Within DFT-LDA, S1 Te1 Ti6 (space group No. 12) (superlattice period 2 + 2) (remark: doubtful: it includes the strain energy of another functional's geometry) is found to have an enthalpy of formation of -0.68 eV/atom.
La4Be5B11O27F (space group P1) was studied in r²SCAN+rVV10, where its enthalpy of formation equals -3.09 eV/atom.
Within HSE06+D3, B1 Br3 O7 Pb7 (space group No. 15) is found to have an enthalpy of formation of -1.31 eV/atom.
LaRh2B2P (space group I4/mmm) was studied in RPA@r²SCAN, where its enthalpy of formation equals -0.62 eV/atom.